According to r²SCAN, Ag1 La4 Pt1 in F-43m, #216 has a conventional cell volume of 2913 Å³ and a number of formula units Z of 16.
At the r²SCAN+D3(BJ)-ATM level, La1 Rb2 S4 Sc1 in P2/m, #10 shows a unit-cell volume of 218.4 Å³, a number of formula units Z of 1 and a volume per atom of 27.29 Å³.
At the MACE-MPA-0+D3(BJ) (machine-learned potential) level, Zn2Ge3O8 in C2/m shows a cell volume (Z = 2) of 276.9 Å³.
At the r²SCAN level, B6 Si1 W12 in Im-3, #204 shows a unit cell volume of 467.8 Å³, a number of atoms in the cell of 38 and a volume per atom of 12.31 Å³.
At the r²SCAN level, O8 Sn1 Th3 in P2/c, #13 shows a unit-cell volume of 340.1 Å³ and a number of formula units Z of 2.
According to GGA-PBEsol, FeCo4 in I4/m has a cell volume V (10 atoms) of 105.5 Å³.
According to PBEsol+U, neptunium trichloride in P63/m, #176 has a volume of the conventional unit cell of 199.8 Å³, a number of formula units Z of 2 and a volume per atom of 24.98 Å³.
According to SevenNet-0 (machine-learned potential), IrRuNi2Cu4Al8 in Immm has a unit-cell volume of 419.2 Å³ and a number of formula units Z of 2.
According to SevenNet-l3i5 (machine-learned potential), Al2 As1 Sb1 in P-6m2, #187 has a unit cell volume of 257.6 Å³ and a number of atoms in the cell of 12.
According to SevenNet-l3i5 (machine-learned potential), Ge1 Hf1 O10 W2 in Pmm2, #25 has a unit cell volume (Z = 1) of 183.4 Å³.
According to r²SCAN, alpha-Mg3Bi2 in P-3m1 has a unit cell volume of 138.8 Å³, a number of atoms in the cell of 5 and a volume per atom of 27.76 Å³.
According to r²SCAN, zirconium tetrafluoride in Fdd2, #43 has a conventional cell volume of 588.8 Å³ and a number of formula units Z of 8.
According to vdW-DF-cx, Mg5 Se7 Zn2 in Immm, #71 has a cell volume V (28 atoms) of 576.0 Å³.
At the r²SCAN level, Fe1 Ir2 Ta1 in I-4m2, #119 (remark: not the ground state) shows a volume of the conventional unit cell (8 atoms) of 116.7 Å³.
At the SevenNet-0 (machine-learned potential) level, Li3Hg2In3SeS7 in P1 shows a cell volume (16 atoms) of 395.6 Å³ and a volume per atom of 24.73 Å³.
According to HSEsol, Au1 Co4 Ru4 in I4/mmm, #139 has a conventional cell volume (18 atoms) of 216.7 Å³ and a volume per atom of 12.04 Å³.
According to r²SCAN, SrLa4Bi4Te in I4/mmm has a conventional cell volume of 741.8 Å³ and a number of atoms in the cell of 20.
According to MACE-MPA-0 (machine-learned potential), Bi2 Ge1 O5 in Cmc21, #36 has a unit cell volume of 487.6 Å³, a number of formula units Z of 4 and a volume per atom of 15.24 Å³.
According to PET-MAD-S 1.6 (machine-learned potential), Ba2 Cu1 Pt1 in R3m, #160 has a conventional cell volume (hexagonal axes, Z = 3) of 433.2 Å³ and a volume per atom of 36.10 Å³.
At the GGA-PBEsol level, Be3 Fe1 H4 in P-43m, #215 shows a cell volume of 71.52 Å³ and a number of formula units Z of 1.
At the MACE-MPA-0 (machine-learned potential) level, O9 Re1 W2 in P-3m1, #164 shows a cell volume V (Z = 1) of 169.5 Å³.
At the PET-MAD-S 1.6 (machine-learned potential) level, LaAl2Ge2 in P-3m1 shows a cell volume (5 atoms) of 112.2 Å³.
According to r²SCAN, Al5 P4 Sb1 in Cm, #8 has a volume of the conventional unit cell of 441.6 Å³ and a number of formula units Z of 2.
According to r²SCAN, Au1 O3 Ta1 in C2/m, #12 has a cell volume of 594.8 Å³ and a number of atoms in the cell of 40.